1. InMg₂NaS₂Se₂ (space group Fmm2, no. 42): WC (remark: doubtful: it includes the strain energy of another functional's geometry) enthalpy of mixing ΔH_mix from the I4̄2m end members NaMg₂InSe₄ and NaMg₂InS₄ 3.318 meV/atom
2. KTbS₂(101̄4) on magnesium chloride (0001): r2SCAN+rVV10 with HSE06 band edges (remark: 4f levels left out) valence-band offset (KTbS₂ minus MgCl₂) 3.84 eV, conduction-band offset (KTbS₂ minus MgCl₂) -0.0259 eV
3. K₂O₁₂PtTe₃ (space group R3̄m, no. 166): r²SCAN m_e* (DOS) 0.57 mₑ, effective density of states at the conduction band edge at 300 K 1.1e+19 cm^-3, ΔE to next CB 1.16 eV, effective mass (holes) 3.0 mₑ, hole DOS mass m_dh 6.4 mₑ, effective density of states for holes at T = 300 K 4e+20 cm^-3
4. O₁₁Ta₂Tl₂WZr (space group P1̄, no. 2): r2SCAN with the gap of HSE06, with independent particles film extinction coefficient at 532 nm 0.00, 532 nm refractive index (RI) of the film 2.67
5. Y3AlN (space group Pm-3m): r²SCAN C11 194 GPa, C12 43.2 GPa, C44 69.8 GPa
6. Hf₃Ni₂Ta (space group Fmm2, no. 42): SevenNet-0 (machine-learned potential) lowest zone-centre optic mode frequency (negative when imaginary) 63.57 cm-1
7. La₆MoO₁₂ (space group R3̄, no. 148), interstitial La: DD-RSH-CAM (remark: further charges may be stable) (2+/3+) triple donor level above the valence band 2.90 eV, (2+/3+) triple donor level below the conduction band 1.80 eV, (+/2+) double donor level above the valence band 3.51 eV, (+/2+) double donor level below the conduction band 1.19 eV
8. (010) Ag₂Cr₂GeS₆ surface (space group C2/m, no. 12), top layer AgCr, then 2 S, from the bulk band edges: HSE06 E_vac − E_CBM 4.19 eV
9. ordered Ni₂In₀.₅Ga₂.₅ (space group Cm, no. 8): GGA-PBEsol ρ_calc 8.209 g/cc, avg. NN distance r_NN 2.428 angstrom, unit-cell edge length a 12.14 angstrom, lattice constant b 4.048 angstrom, c-axis length 7.028 angstrom, β angle of the conventional unit cell 125.1 °
10. Y4Hf3O12 (space group P-1), Y vacancy, site 2i at 0.11 0.13 0.4: r2SCAN with HSE06 band edges (0/+) donor level above the valence band 1.19 eV, (0/+) donor level below the conduction band 4.93 eV, (3-/2-) triple acceptor level above the valence band 1.87 eV, (3-/2-) triple acceptor level below the conduction band 4.25 eV
11. C16H16N2S4 (space group P-1): rVV10 computed bandgap 1.76 eV
12. Tl3CrU3S8 (space group R-3m): r2SCAN+rVV10 computed bandgap 0.00 eV
13. NiSiSr₂ (space group R3m, no. 160): r²SCAN (remark: the magnetic order is undecided) magnetization M 0.03 μB/atom
14. ZnGaAlO4 (space group Imma), Zn vacancy, in the growth that favours it most: r2SCAN with HSE06 band edges defect formation energy E^f for a mid-gap Fermi level 3.00 eV
15. Ag₆Al₂Y (space group P4/mmm, no. 123): r²SCAN Y 4d orbital occupancy per atom 2.1, DOS-weighted average of E − E_F over occupied Y 4d states -1.94 eV, Ag 4d orbital occupancy per atom 9.8, DOS-weighted average of E − E_F over occupied Ag 4d states -5.04 eV, Al 3p orbital occupancy per atom 2.6, DOS-weighted average of E − E_F over occupied Al 3p states -2.81 eV
16. Ga₄N₃Sb (space group Pm, no. 6): r²SCAN E_f -0.14 eV per atom
17. AcCs₂O₁₂Pu₃ (space group C2/m, no. 12): r2SCAN+U Pu 6d orbital occupancy per atom 1.6, mean energy of the filled plutonium 6d states measured from the valence band edge -3.69 eV, Pu 5f orbital occupancy per atom 4.7, mean energy of the filled plutonium 5f states measured from the valence band edge -2.13 eV, O 2p orbital occupancy per atom 4.5, mean energy of the filled oxygen 2p states measured from the valence band edge -2.64 eV
18. CInSc₂Sn (space group P4/mmm, no. 123): HSE06 DOS within ~0.2 eV of E_F 0.279 states/eV per atom
19. Hf2ZrSe6 (space group C2/m): HSE06 + spin-orbit coupling undoped electrical conductivity over relaxation time at 600 K 0.0045 ×10¹⁸ per Ω m s, undoped electrical conductivity over relaxation time at 900 K 0.10 ×10¹⁸ per Ω m s
20. Mg2ZnO3 (space group P-3m1), electrons: r2SCAN + spin-orbit coupling absolute Seebeck coefficient S(T = 900 K) at doping level N = 1e+18 cm⁻³ -499 μV/K, absolute Seebeck coefficient S(T = 900 K) at doping level N = 1e+19 cm⁻³ -303 μV/K, absolute Seebeck coefficient S(T = 900 K) at doping level N = 1e+20 cm⁻³ -129 μV/K
21. AgCuIn₄ (space group I4/mcm, no. 140): r²SCAN bare Drude plasma energy 6.63 eV, minimum unscreened plasma energy over polarizations 6.34 eV, lowest plasmon energy 11.20 eV, plasmonic FOM (−Re ε/Im ε) at 633 nm 1.1, percentage of solar radiation absorbed by an opaque slab 19 %, visible light transmission (VLT) through a 10 nm film 14 %
22. Cu₂O₆TeZn (space group C2/c, no. 15): r2SCAN+U Cu 3d orbital occupancy per atom 9.2, mean energy of the filled copper 3d states measured from the valence band edge -3.28 eV, Zn 3d orbital occupancy per atom 9.9, mean energy of the filled zinc 3d states measured from the valence band edge -4.61 eV, Te 5s orbital occupancy per atom 0.7, mean energy of the filled tellurium 5s states measured from the valence band edge -10.01 eV
23. (001) GeMgTa surface (space group P4/nmm, no. 129), 14.0 Å film: HSE06 (remark: doubtful: it includes the strain energy of another functional's geometry) surface energy γ 0.92 J/m^2
24. La₃MgN (space group Pm3̄m, no. 221): r2SCAN+rVV10 lanthanum 5d density of states at the Fermi energy per eV per lanthanum atom 1.13, lanthanum 4f density of states at the Fermi energy per eV per lanthanum atom 0.073, nitrogen 2p density of states at the Fermi energy per eV per nitrogen atom 0.043
25. AuCsSe (space group Cmcm, no. 63), at 300 K: r2SCAN+rVV10 isochoric heat capacity per unit volume 1.16 MJ/(m³ K), cubic force at classical thermal amplitudes (% of harmonic) 25
26. ordered BaZn₂Sn₀.₅Si₁.₅ (space group P4mm, no. 99): r²SCAN perceptual lightness L* 77, CIELAB a* (+ red, − green) 1, CIELAB b* -4, CIELAB chroma C* 4
27. CeCuOSe (space group P4/nmm, no. 129): r²SCAN energy above the ground-state hull 45 meV/atom, cohesive energy E_c 5.48 eV per atom, ρ_calc 7.00 g/cc
28. Hf₂Pt₄Sb₄Zr (space group I4̄2m, no. 121): HSE06 + spin-orbit coupling intrinsic Seebeck coefficient at 900 K 1 μV/K
29. BaNi₂S₄ (space group P2₁/m, no. 11), n-type conduction: HSE06 + spin-orbit coupling absolute Seebeck coefficient S(T = 600 K) at doping level N = 1e+18 cm⁻³ -650 μV/K, absolute Seebeck coefficient S(T = 600 K) at doping level N = 1e+19 cm⁻³ -452 μV/K, absolute Seebeck coefficient S(T = 600 K) at doping level N = 1e+20 cm⁻³ -258 μV/K, absolute Seebeck coefficient S(T = 600 K) at doping level N = 1e+21 cm⁻³ -94 μV/K
30. Al₃FeGe₂Ti₃ (space group P6̄2m, no. 189): r2SCAN + spin-orbit coupling Ti orbital moment for magnetization along the c axis -0.005 Bohr magnetons, m_orb(Ti) for M ∥ a -0.006 Bohr magnetons
31. BiLaO₆Zr (space group P312, no. 149): LDA electron effective mass m* 0.57 mₑ
32. Cd₃S₂Se (space group Cmc2₁, no. 36): r²SCAN lowest zone-centre optic mode frequency (negative when imaginary) 38.97 cm-1